Computed values

* vertical zirconium disulfide/hafnium trisulfide heterostructure of monolayers: r2SCAN+rVV10 with HSE06 band edges conduction-band offset (ZrS2 minus HfS3) -0.358 eV
* SnS2 on GeS: r2SCAN+rVV10 with HSE06 band edges conduction-band offset (SnS2 minus GeS) -1.70 eV
* HfS3 on MgAl2Se4: r2SCAN+rVV10 with HSE06 band edges conduction-band offset (HfS3 minus MgAl2Se4) -1.36 eV
* WSTe on PtSTe: r2SCAN+rVV10 with HSE06 band edges conduction-band offset (WSTe minus PtSTe) 0.683 eV
* vertical platinum disulfide/hafnium nitride iodide heterostructure of monolayers: r2SCAN+rVV10 with HSE06 band edges conduction-band offset (PtS2 minus HfNI) -0.369 eV